DFT results

Calculations on interstitial O in monoclinic WO3 (P21/c) with HSE06 hybrid DFT (remark: further charges may be stable) yield a transition level above valence band (+2/0) of 1.69 eV, a transition level below conduction band (+2/0) of 1.22 eV, a transition level above valence band (0/-2) of 2.67 eV and a transition level below conduction band (0/-2) of 0.23 eV.
Calculations on a Zn_Ga center in alpha-gallium phosphate with HSE06 hybrid DFT (remark: further charges may be stable) yield a transition level above valence band (0/-1) of 1.23 eV and a transition level below conduction band (0/-1) of 5.46 eV.
With r²SCAN with HSE06 band edges, we obtain for a F_O center in rhombohedral K2Cd(SeO3)2 (No. 166) a transition level above valence band (+1/0) of 2.46 eV, a transition level below conduction band (+1/0) of 3.01 eV, a transition level above valence band (0/-1) of 3.38 eV and a transition level below conduction band (0/-1) of 2.09 eV.
Calculations on a Se_As center in CdSb-type zinc monoarsenide with r²SCAN with HSE06 band edges yield a transition level above valence band (+1/-1) of 0.66 eV and a transition level below conduction band (+1/-1) of 0.24 eV.
Calculations on an Al_Ge center in orthorhombic Cu2CdGeSe2S2 (No. 42) with HSE06 hybrid DFT yield a transition level above valence band (0/-1) of 0.05 eV and a transition level below conduction band (0/-1) of 1.17 eV.
With HSE06 hybrid DFT, we obtain for Al vacancy in InAlP2 (P-4m2) (remark: further charges may be stable) a transition level above valence band (+3/+1) of 0.33 eV, a transition level below conduction band (+3/+1) of 1.94 eV, a transition level above valence band (+1/-3) of 1.31 eV and a transition level below conduction band (+1/-3) of 0.96 eV.
Calculations on a Cr_Al center in alpha-alumina (No. 167) with HSE06 hybrid DFT (remark: further charges may be stable) yield a transition level above valence band (+2/+1) of 0.24 eV, a transition level below conduction band (+2/+1) of 7.85 eV, a transition level above valence band (+1/0) of 1.50 eV, a transition level below conduction band (+1/0) of 6.60 eV, a transition level above valence band (0/-1) of 5.98 eV and a transition level below conduction band (0/-1) of 2.12 eV.
Calculations on a Ce_Hf center in Hf16.67O66.67Si16.67 glass (mean over sites) with r2SCAN meta-GGA (remark: the same calculation in HSE06 failed its lab check; a learned potential made the glass) yield a transition level above valence band (+1/0) of 0.00 eV and a transition level above valence band (0/-1) of 2.65 eV.
Calculations on a Va_In center in praseodymium indate perovskite with r²SCAN with HSE06 band edges (remark: further charges may be stable; 4f levels left out) yield a transition level above valence band (+1/-2) of 1.11 eV, a transition level below conduction band (+1/-2) of 3.10 eV, a transition level above valence band (-2/-3) of 1.30 eV and a transition level below conduction band (-2/-3) of 2.90 eV.
With r²SCAN with HSE06 band edges, we obtain for a C_O center in tetragonal SiO2 (silica) (No. 122) a transition level above valence band (+2/+1) of 0.28 eV, a transition level below conduction band (+2/+1) of 7.43 eV, a transition level above valence band (+1/0) of 1.37 eV, a transition level below conduction band (+1/0) of 6.34 eV, a transition level above valence band (0/-1) of 5.41 eV and a transition level below conduction band (0/-1) of 2.30 eV.
Calculations on a Va_Se center in monoclinic Cu2B2SeS3 (No. 5) with HSE06 hybrid DFT yield a transition level above valence band (+2/0) of 0.66 eV, a transition level below conduction band (+2/0) of 1.91 eV, a transition level above valence band (0/-1) of 1.20 eV, a transition level below conduction band (0/-1) of 1.37 eV, a transition level above valence band (-1/-2) of 1.95 eV and a transition level below conduction band (-1/-2) of 0.62 eV.
With HSE06 hybrid DFT, we obtain for a Ca_W center in rhombohedral Ca3WO6 (tricalcium tungstate) (No. 148) (site 3b at 0 0 0.5) a transition level above valence band (0/-3) of 2.46 eV, a transition level below conduction band (0/-3) of 2.42 eV, a transition level above valence band (-3/-4) of 2.97 eV and a transition level below conduction band (-3/-4) of 1.91 eV.
Calculations on Ge on C's site next to a vacancy of C in C (Fd-3m) with r2SCAN meta-GGA yield a transition level above valence band (+1/0) of 0.19 eV, a transition level above valence band (0/-1) of 1.52 eV and a transition level above valence band (-1/-2) of 2.37 eV.
With r²SCAN with HSE06 band edges, we obtain for an O_i center in tetragonal ordered Sr0.8Ca0.2O (No. 87) a transition level above valence band (0/-2) of 3.15 eV and a transition level below conduction band (0/-2) of 1.74 eV.
With PBE0, we obtain for Va_O–F_O in alpha-quartz germanium dioxide (No. 152) (remark: F_O–v_O(+3) may not be converged) a transition level above valence band (+3/+1) of 2.49 eV.
Calculations on Va_Si–Va_O in tetragonal ZrSiO4 (zirconium silicate) (No. 141) with HSE06 hybrid DFT (remark: v_O–v_Si(+2) can rearrange into a lower defect; the host may rearrange around v_O–v_Si(+2); the host may rearrange around v_O–v_Si(+1); v_O–v_Si can rearrange into a lower defect) yield a transition level above valence band (+2/+1) of 1.28 eV and a transition level below conduction band (+2/+1) of 5.17 eV.
With r²SCAN+rVV10 with HSE06 band edges, we obtain for a Mg_Ga center in monoclinic Ga2TeS2 (No. 9) (site 4a at 0.15 0.41 0.48) (remark: further charges may be stable) a transition level above valence band (0/-1) of 0.52 eV and a transition level below conduction band (0/-1) of 2.01 eV.
Calculations on a Te_i center in chalcopyrite silver aluminum telluride with HSE06 hybrid DFT yield a transition level above valence band (+2/+1) of 0.12 eV, a transition level below conduction band (+2/+1) of 2.00 eV, a transition level above valence band (+1/0) of 0.21 eV, a transition level below conduction band (+1/0) of 1.90 eV, a transition level above valence band (0/-2) of 1.84 eV and a transition level below conduction band (0/-2) of 0.27 eV.
Calculations on a Sn_Ga center in monoclinic Ba4Ga2O7 (No. 14) (site 4e at 0.07 0.07 0.2) with HSE06 hybrid DFT yield a transition level above valence band (+1/-1) of 3.16 eV and a transition level below conduction band (+1/-1) of 1.88 eV.
Calculations on Cl on O's site in MgZn3O4 (Cm) (site 2a at 0.31 0 0.3) with HSE06 hybrid DFT yield a transition level above valence band (+1/0) of 3.02 eV and a transition level below conduction band (+1/0) of 0.05 eV.
With HSE06 hybrid DFT, we obtain for a C_N center in hexagonal MoN2 (molybdenum dinitride) (No. 194) a transition level above valence band (0/-1) of 0.03 eV and a transition level below conduction band (0/-1) of 1.55 eV.
Calculations on interstitial H in Sn2TeSe6 (C2/m) with r²SCAN+rVV10 with HSE06 band edges yield a transition level above valence band (+1/0) of 0.58 eV and a transition level below conduction band (+1/0) of 0.01 eV.
With HSE06 hybrid DFT, we obtain for a N_O center in anorthite (CAS2) (No. 2) (site 2i at 0.01 0.07 0.33) a transition level above valence band (+3/+2) of 0.95 eV, a transition level below conduction band (+3/+2) of 5.77 eV, a transition level above valence band (0/-1) of 3.27 eV and a transition level below conduction band (0/-1) of 3.46 eV.
With r²SCAN with HSE06 band edges, we obtain for F on O's site in CaSi(BO3)2 (R-3) a transition level above valence band (+1/-1) of 5.65 eV and a transition level below conduction band (+1/-1) of 2.20 eV.
With r²SCAN with HSE06 band edges, we obtain for a N_O center in titanium dioxide-II (remark: further charges may be stable) a transition level above valence band (+3/+1) of 1.70 eV, a transition level below conduction band (+3/+1) of 2.50 eV, a transition level above valence band (+1/-1) of 1.80 eV and a transition level below conduction band (+1/-1) of 2.39 eV.
With HSE06 hybrid DFT, we obtain for a Zn_Se center in monoclinic ZnBe2Se3 (No. 9) (site 4a at 0.1 0.42 0.37) (remark: further charges may be stable) a transition level above valence band (+2/+1) of 1.48 eV, a transition level below conduction band (+2/+1) of 2.06 eV, a transition level above valence band (+1/0) of 1.95 eV, a transition level below conduction band (+1/0) of 1.58 eV, a transition level above valence band (0/-1) of 2.52 eV and a transition level below conduction band (0/-1) of 1.01 eV.
With r²SCAN+rVV10 with HSE06 band edges, we obtain for Te on Hg's site in HgZnTe2 (P-4m2) a transition level above valence band (+2/+1) of 0.05 eV, a transition level below conduction band (+2/+1) of 0.92 eV, a transition level above valence band (+1/0) of 0.26 eV and a transition level below conduction band (+1/0) of 0.71 eV.
With HSE06 hybrid DFT, we obtain for a Mg_In center in monoclinic In2Se3 (indium(III) selenide) (No. 9) (site 4a at 0 0.08 0) a transition level above valence band (0/-1) of 0.23 eV and a transition level below conduction band (0/-1) of 1.25 eV.
With HSE06 hybrid DFT, we obtain for As vacancy in β-As2Te3 (R-3m) a transition level above valence band (+1/-3) of 0.25 eV and a transition level below conduction band (+1/-3) of 0.27 eV.
With HSE06 hybrid DFT, we obtain for a Sb_i center in triclinic SbPS4 (antimony thiophosphate) (No. 2) (remark: further charges may be stable) a transition level above valence band (+3/0) of 1.46 eV, a transition level below conduction band (+3/0) of 1.29 eV, a transition level above valence band (0/-1) of 1.58 eV and a transition level below conduction band (0/-1) of 1.16 eV.
Calculations on a Bi_i center in trigonal BaMg2Bi2 (No. 164) with r²SCAN+rVV10 with HSE06 band edges (remark: further charges may be stable) yield a transition level above valence band (0/-1) of 0.96 eV and a transition level below conduction band (0/-1) of 0.16 eV.
Calculations on B on Ga's site next to Be on Ga's site in wurtzite GaN (P63mc) with HSE06 hybrid DFT yield a transition level above valence band (0/-1) of 0.94 eV and a transition level below conduction band (0/-1) of 2.26 eV.